Q: What does r2SCAN+U give for Mn3Al2B3O12 (Ia-3d) (remark: the magnetic order is undecided)?
A: The total magnetic moment is 12.0 μB per formula unit.

Task: estimate the r2SCAN+rVV10 result for elpasolite Cs2NaGdCl6 (remark: the magnetic order is undecided).
Answer: total magnetic moment 7.0 μB per formula unit

Q: What does r2SCAN+U give for Co2CrTi3(PO4)6 (R3)?
A: The total magnetic moment is 10.00 μB per formula unit.

Task: estimate the DFT-r2SCAN result for Li6PdBr8 (Fm-3m).
Answer: total magnetic moment 0.00 μB per formula unit

Task: estimate the r2SCAN+rVV10 result for Rb2MgHfS4 (P2/c).
Answer: total magnetic moment 0.00 μB per formula unit

Task: estimate the DFT-r2SCAN result for L12 MnPt3.
Answer: total magnetic moment 4.6 μB per formula unit

Q: What does rMS-RPBEl give for MoVSe4 (P-6m2)?
A: The total magnetic moment is 0.99 μB per formula unit.

Task: estimate the WC result for Ba2FeAgO6 (Fm-3m) (remark: not the ground state).
Answer: total magnetic moment 3.64 μB per formula unit

Task: estimate the DFT-r2SCAN result for Al4Si2C5 (P21/c).
Answer: total magnetic moment 0.00 μB per formula unit

Task: estimate the DFT-HSE06 result for Tl2NiF6 (P4_2/mmc).
Answer: total magnetic moment 0.00 μB per formula unit

Task: estimate the DFT-r2SCAN result for Ba3CuGa3 (C2/m).
Answer: total magnetic moment 0.00 μB per formula unit

Q: What does DFT-HSE06 give for SrZrO3 (Cmcm)?
A: The total magnetic moment is 0.00 μB per formula unit.